Simulation summary

Zn$_{3}$TiZr$_{12}$ [P4/mmm] / r²SCAN / reflectance (450 nm) 56 % / reflectance (550 nm) 59 % / reflectance (633 nm) 62 % / reflectance (650 nm) 63 %
W2Si [I4/mcm] / r²SCAN / reflectance (450 nm) 53 % / reflectance (550 nm) 52 % / reflectance (633 nm) 51 % / reflectance (650 nm) 52 %
InSc$_{6}$P$_{2}$Se$_{3}$ [C2/m] / r²SCAN / reflectance (450 nm) 31 % / reflectance (550 nm) 35 % / reflectance (633 nm) 40 % / reflectance (650 nm) 41 %
CoCuGe [P4/nmm] / r²SCAN / reflectance (450 nm) 52 % / reflectance (550 nm) 54 % / reflectance (633 nm) 59 % / reflectance (650 nm) 60 %
InRh$_{4}$Ti$_{3}$ [R$\bar{3}$m] / r²SCAN / reflectance (450 nm) 49 % / reflectance (550 nm) 46 % / reflectance (633 nm) 46 % / reflectance (650 nm) 47 %
Mg$_{2}$LaCa [P4/mmm] / r²SCAN / reflectance (450 nm) 58 % / reflectance (550 nm) 55 % / reflectance (633 nm) 62 % / reflectance (650 nm) 62 %
RbI$_{2}$Br$_{4}$ [Fddd] / r²SCAN+rVV10 / reflectance (450 nm) 13 % / reflectance (550 nm) 14 % / reflectance (633 nm) 17 % / reflectance (650 nm) 16 %
Al$_{2}$GaTi$_{2}$ [P4/m] / r²SCAN / reflectance (450 nm) 48 % / reflectance (550 nm) 50 % / reflectance (633 nm) 52 % / reflectance (650 nm) 53 %
Nb$_{9}$HfBa$_{4}$O$_{18}$ [P4/mmm] / r²SCAN / reflectance (450 nm) 23 % / reflectance (550 nm) 37 % / reflectance (633 nm) 35 % / reflectance (650 nm) 34 %
CoCrTi$_{2}$ [Fm$\bar{3}$m] / r²SCAN / reflectance (450 nm) 48 % / reflectance (550 nm) 49 % / reflectance (633 nm) 57 % / reflectance (650 nm) 59 %
YIn [Pnma] / r²SCAN / reflectance (450 nm) 51 % / reflectance (550 nm) 56 % / reflectance (633 nm) 58 % / reflectance (650 nm) 58 %
HfZrCuSi4 [Cmcm] / r²SCAN / reflectance (450 nm) 52 % / reflectance (550 nm) 53 % / reflectance (633 nm) 53 % / reflectance (650 nm) 53 %
Cu2PtS4 [Imma] / r²SCAN / reflectance (450 nm) 45 % / reflectance (550 nm) 41 % / reflectance (633 nm) 43 % / reflectance (650 nm) 43 %
AuMg$_{2}$Sr$_{2}$ [C2/c] / r²SCAN / reflectance (450 nm) 59 % / reflectance (550 nm) 66 % / reflectance (633 nm) 64 % / reflectance (650 nm) 65 %
ZnAu$_{2}$Nb [P4/mmm] / r²SCAN / reflectance (450 nm) 47 % / reflectance (550 nm) 53 % / reflectance (633 nm) 53 % / reflectance (650 nm) 55 %
Pt$_{4}$IrRh$_{4}$ [I4/mmm] / r²SCAN / reflectance (450 nm) 75 % / reflectance (550 nm) 79 % / reflectance (633 nm) 80 % / reflectance (650 nm) 80 %
Mg5MoRh6 [Immm] / r²SCAN / reflectance (450 nm) 62 % / reflectance (550 nm) 60 % / reflectance (633 nm) 58 % / reflectance (650 nm) 58 %
Sn$_{2}$IrSr [Cmcm] / r²SCAN / reflectance (450 nm) 42 % / reflectance (550 nm) 44 % / reflectance (633 nm) 45 % / reflectance (650 nm) 45 %
Hf$_{3}$SrN$_{4}$ [P6$_{3}$/mmc] / r²SCAN / reflectance (450 nm) 9 % / reflectance (550 nm) 68 % / reflectance (633 nm) 83 % / reflectance (650 nm) 82 %
V$_{3}$CAs [Cmcm] / r²SCAN / reflectance (450 nm) 49 % / reflectance (550 nm) 57 % / reflectance (633 nm) 59 % / reflectance (650 nm) 60 %
Cu$_{6}$PdGe$_{2}$ [Immm] / r²SCAN / reflectance (450 nm) 55 % / reflectance (550 nm) 58 % / reflectance (633 nm) 64 % / reflectance (650 nm) 66 %
VYGe$_{3}$ [P6$_{3}$/mmc] / r²SCAN / reflectance (450 nm) 56 % / reflectance (550 nm) 57 % / reflectance (633 nm) 55 % / reflectance (650 nm) 54 %
Pt2Sn5 [R-3m] / r²SCAN / reflectance (450 nm) 68 % / reflectance (550 nm) 69 % / reflectance (633 nm) 64 % / reflectance (650 nm) 63 %
Ca3Ni4Si4 [Immm] / r²SCAN / reflectance (450 nm) 51 % / reflectance (550 nm) 55 % / reflectance (633 nm) 58 % / reflectance (650 nm) 59 %